Pd-Cu-Al compound Pd₂CuAl₃ (P3̄m1, no. 164) / r2SCAN-L / volume of the conventional unit cell: 83.44 Å³ / number of formula units Z: 1
ordered ZnSe₀.₇₅Te₀.₂₅ (Amm2, no. 38) / PBEsol / volume of the conventional unit cell (16 atoms): 380.3 Å³ / volume per atom: 23.77 Å³
Li-La-Cu compound Li₂LaCu₄ (I4/mmm, no. 139) / r2SCAN / volume of the conventional unit cell: 223.9 Å³ / number of atoms in the cell: 14
Sr₂GaGeP (P2₁/m, no. 11) / r2SCAN+rVV10 / volume of the conventional unit cell: 280.6 Å³ / number of atoms in the cell: 10
Ce-In compound Ce₃In (Pm3̄m, no. 221) / r2SCAN / volume of the conventional unit cell: 117.4 Å³ / number of atoms in the cell: 4
N-phase NaNbO₃ / PBEsol / volume of the conventional unit cell (hexagonal axes, Z = 6): 363.0 Å³
ordered Ga₀.₇₅Al₀.₂₅P (I4̄2m, no. 121) / PBEsol / volume of the conventional unit cell: 323.2 Å³ / number of atoms in the cell: 16
calcium zinc silicide (CaZnSi) (Imma, no. 74) / PBEsol / volume of the conventional unit cell: 217.0 Å³ / number of formula units Z: 4 / volume per atom: 18.09 Å³
titanium cobalt nickel silicide (Ti₂CoNiSi₂) (Pmn2₁, no. 31) / PET-OMat-S (machine-learned potential) / volume of the conventional unit cell (12 atoms): 157.3 Å³
Ta (Im-3m) / PET-MAD-S 1.6 (machine-learned potential) / volume of the conventional unit cell (2 atoms): 36.25 Å³
Sr₂NF (R3̄m, no. 166) / PET-OMAD-S (machine-learned potential) / volume of the conventional unit cell (hexagonal axes, 12 atoms): 220.5 Å³
calcium silver telluride (CaAg₂Te₂) (P3̄m1, no. 164) / r2SCAN+rVV10 / volume of the conventional unit cell (5 atoms): 135.2 Å³
V-In compound V₃In (Cmcm, no. 63) / r2SCAN / volume of the conventional unit cell (Z = 4): 243.8 Å³
Eu₂Mg₄SiGe₃ (Amm2, no. 38) / r2SCAN / volume of the conventional unit cell: 440.0 Å³ / number of formula units Z: 2
Sb₄Si₃O₁₂ (I4̄3d, no. 220) / MACE-MPA-0 (machine-learned potential) / volume of the conventional unit cell (Z = 4): 1168 Å³ / volume per atom: 15.37 Å³
Al₃BP₄ (P4̄3m, no. 215) / LAK / volume of the conventional unit cell (8 atoms): 146.9 Å³
HfZrPt2S6Se2 (Cm) / rVV10 / volume of the conventional unit cell: 528.7 Å³ / number of atoms in the cell: 24 / volume per atom: 22.03 Å³
BaCuGa (P-6m2) / SevenNet-l3i5 (machine-learned potential) (remark: doubtful: it relaxed to a cell whose proportions differ from the given one's by over 8%) / volume of the conventional unit cell (3 atoms): 81.56 Å³
Nb₂W₄C₃N₃ (P3m1, no. 156) / PBEsol / volume of the conventional unit cell (12 atoms): 125.3 Å³
Au-Ni-Sn compound AuNiSn₂ (P3̄m1, no. 164) / SevenNet-0 (machine-learned potential) / volume of the conventional unit cell: 81.33 Å³ / number of formula units Z: 1
Ti-Nb-Mo compound TiNbMo₂ (Fm3̄m, no. 225) / MACE-MPA-0 (machine-learned potential) / volume of the conventional unit cell (16 atoms): 264.9 Å³
cubic perovskite BaIrO₃ / vdW-DF3-opt2 / volume of the conventional unit cell: 65.35 Å³ / number of formula units Z: 1
MnFeCo16 (C2/m) / r2SCAN / volume of the conventional unit cell: 397.6 Å³ / number of atoms in the cell: 36
Cd₄Te₃S (R3m, no. 160) / HSE06 / volume of the conventional unit cell (hexagonal axes): 785.5 Å³ / number of formula units Z: 3
h-MgO / LDA / volume of the conventional unit cell (4 atoms): 42.80 Å³
Cu₂PO₄ (C2/c, no. 15) / r2SCAN / volume of the conventional unit cell: 327.9 Å³ / number of atoms in the cell: 28
Nb7Mo4ReO32 (P1) / HSE06 / volume of the conventional unit cell (44 atoms): 611.2 Å³
Hf₃ZrSe₄H₈ (R3m, no. 160) / AM05 / volume of the conventional unit cell (hexagonal axes): 559.4 Å³ / number of formula units Z: 3 / volume per atom: 11.65 Å³
lead niobium titanium oxide (Pb₂NbTiO₆) (P4/mmm, no. 123) / PBE / volume of the conventional unit cell (Z = 1): 130.9 Å³ / volume per atom: 13.09 Å³
BaAsF (Cmcm, no. 63) / PET-MAD-S 1.6 (machine-learned potential) / volume of the conventional unit cell: 287.0 Å³ / number of atoms in the cell: 12 / volume per atom: 23.91 Å³
Sc-Ti-Hf-Pd compound ScTiHf₂Pd₁₂ (I4/mmm, no. 139) / r2SCAN / volume of the conventional unit cell: 495.6 Å³ / number of formula units Z: 2
η-AuSn₄ (Ccce, no. 68) / vdW-DF2 / volume of the conventional unit cell (20 atoms): 608.2 Å³